Simulation summary

With r2SCAN with HSE06 band edges, we obtain for Ba on the Rb site in Rb2PdF6 (space group Fm-3m, No. 225) (remark: further charges may be stable; Its formation energy is below zero at every Fermi level, so either the crystal takes up this defect in bulk, or a competing phase that would limit it isn't listed) a charge-state transition level (1+/0) referenced to the VBM of 2.25 eV and a charge-state transition level (1+/0) under the CBM of 2.36 eV. Calculations on ordered Cs0.25Rb0.25Li0.5Br (space group Imm2, No. 44) with HSE06+BSE yield an Eb (lowest direct exciton) of 0.664 eV, a photon energy of the first optically allowed exciton resonance of 4.654 eV and a real part of the complex refractive index at 589 nm with excitonic effects of 1.835.